First-principles data

crystal; symmetry; case; method; remark; result
MgAlB4; P6/mmm; 2 + 2 superlattice; hybrid DFT (HSE06); -; density of states within about 0.4 eV of the Fermi energy 0.084 states/eV per atom
Sc4Ir2PdZn; R-3m; Ag substituting for Zn, 1 in 4; hybrid DFT (HSE06); -; density of states within about 0.4 eV of the Fermi energy 0.404 states/eV per atom
rhombohedral Nb2Mn3Pt; R-3m; Zn atom occupying a Pt lattice site (ZnPt), 1/4 substitution; hybrid DFT (HSE06); -; density of states within about 0.4 eV of the Fermi energy 0.629 states/eV per atom
monoclinic Sn3TaSe6Te2; P2/m; -; rev-vdW-DF2; -; density of states within about 0.4 eV of the Fermi energy 0.258 states/eV per atom
tetragonal FeCo2Ni9; P4/mmm; at a pressure of 4 GPa; MS-B86bl; -; "density of states within about 0.4 eV of the Fermi energy 0.920 states/eV per atom; spin polarization ratio near the Fermi energy -67.71 %; largest atomic spin magnetic moment 3.032 μB"
trigonal TiCr2O6; P-31m; -; MS2; -; "density of states within about 0.4 eV of the Fermi energy 0.355 states/eV per atom; spin polarization ratio near the Fermi energy 100 %; largest atomic spin magnetic moment 2.079 μB"
tetragonal AuAg2In; I4/mmm; neutral Au monovacancy (VAu), 36-atom supercell; HLE17; -; density of states within about 0.4 eV of the Fermi energy 0.295 states/eV per atom
D0c Pt3Al; -; W atom occupying a Pt lattice site (WPt) (site 1 of 2), 1/24 substitution; rMS-RPBEl; doubtful; density of states within about 0.4 eV of the Fermi energy 0.520 states/eV per atom